Calculated properties

Within r²SCAN with HSE06 band edges, H_i in Mg3HgS4 [P-43m] (at the chemical potential limit most favorable to the defect) (remark: further charges may be stable) is found to have a formation energy with the Fermi level at midgap of 1.04 eV.

Within r²SCAN+rVV10 with HSE06 band edges, Si_Al in Ga2AlSb3 [I-4m2] (at the chemical potential limit most favorable to the defect) is found to have a formation energy with the Fermi level at midgap of 0.83 eV.

Within r²SCAN with HSE06 band edges, V_C in Ho2Si4CN6 [P21/c] (at the chemical potential limit most favorable to the defect) (remark: further charges may be stable) is found to have a formation energy with the Fermi level at midgap of 3.85 eV.

Within r²SCAN with HSE06 band edges, K on Ba's site in Ba2LaTaO6 [P21/c] (in the growth that favours it most) is found to have a formation energy with the Fermi level at midgap of -0.40 eV.